Computed values

| Formula | Symmetry | Functional | Remark | Result |
|---|---|---|---|---|
| TlTe2O6 | C2/m | r2SCAN | - | unit-cell volume (Z = 8) 1060 Å³ |
| NaCl-type zinc(II) selenide | - | r2SCAN | - | unit-cell volume (8 atoms) 150.2 Å³; volume per atom 18.78 Å³ |
| SnSeS | I2$_1$2$_1$2$_1$, no. 24 | r²SCAN+rVV10 | doubtful: it relaxed to a cell whose proportions differ from the given one's by over 8% | unit-cell volume (Z = 4) 346.8 Å³ |
| Tm$_2$TeS$_2$ | Immm, no. 71 | r2SCAN | - | unit-cell volume (10 atoms) 287.5 Å³ |